First-principles data

| Crystal | Space group | Method | Relative contribution of polar optical phonons to electron scattering in the pure crystal at 900 K [%] | Ratio of the maximum n-type power factor along the best axis to the worst-axis power factor at the same carrier concentration (AMSET, 900 K) | n-type PF_max at 900 K (AMSET, best axis) [μW/(cm K²)] | AMSET n-type conductivity at 900 K for n = 10¹⁹ cm⁻³ [S/cm] | Electron mobility at n = 10¹⁹ cm⁻³ and 900 K (AMSET) [cm²/(V s)] |
|---|---|---|---|---|---|---|---|
| Ba5OS4 | #79 | AMSET without the carriers' screening of phonons (r2SCAN's bands fitted to HSE06's, with spin-orbit coupling) | 98 | 2.3 | 8.1 | 5 | 3 |
| BiSrO2Cl | #63 | AMSET without the carriers' screening of phonons (r2SCAN's bands fitted to HSE06's, with spin-orbit coupling) | 98 | 18.9 | 10.2 | 2 | 1 |